Simulation summary

Task: estimate the DFT-r2SCAN result for Au<sub>2</sub>MgGeS<sub>4</sub> in Pmn2<sub>1</sub>.
Answer: unit-cell volume (Z = 2) 360.6 Å³

Q: What does DFT-PBE give for iron sesquioxide in R-3c?
A: The unit-cell volume (hexagonal axes) is 262.5 Å³ and the number of atoms in the cell is 30.

Task: estimate the DFT-PBEsol result for Sc<sub>8</sub>MnCu<sub>2</sub> in C2/m.
Answer: cell volume 425.2 Å³ and number of atoms in the cell 22

Task: estimate the HSE12s result for lead metastannate in R3m.
Answer: volume of the unit cell (hexagonal axes) 204.1 Å³ and number of formula units Z 3